Li6AtBr5 in C2/m, no. 12 was studied in r2SCAN, where its electron DOS mass mde equals 0.34 m₀, its electron effective density of states (Nc) at 300 K equals 5e+18 cm⁻³, its CB1–CB2 separation equals 0.61 eV, its mh equals 1.0 m₀, its hole DOS mass mdh equals 1.6 m₀ and its Nv at 300 K equals 4.9e+19 cm⁻³.

CsCoAsCl6 in C2 was studied in r2SCAN+U+rVV10, where its electron DOS mass mde equals 16 m₀, its electron effective density of states (Nc) at 300 K equals 1.6e+21 cm⁻³, its energy difference from the first conduction band to the next with the same spin equals 0.59 eV, its energy separation to the opposite-spin conduction band minimum equals 0.82 eV, its mh equals 5.9 m₀ and its hole DOS mass mdh equals 4.5 m₀.

Within r2SCAN, Ba3Al(BO3)3 in R-3, no. 148 is found to have an electron DOS mass mde of 1.1 m₀, an electron effective density of states (Nc) at 300 K of 2.9e+19 cm⁻³, a CB1–CB2 separation of 0.12 eV, a mh of 6.0 m₀, a hole DOS mass mdh of 9.0 m₀ and a Nv at 300 K of 6.8e+20 cm⁻³.

Within r2SCAN+rVV10, AgP3S6 in P2/c, no. 13 is found to have an electron DOS mass mde of 2.6 m₀, an electron effective density of states (Nc) at 300 K of 1.1e+20 cm⁻³, a CB1–CB2 separation of 0.01 eV, a mh of 1.3 m₀, a hole DOS mass mdh of 2.3 m₀ and a Nv at 300 K of 8.5e+19 cm⁻³.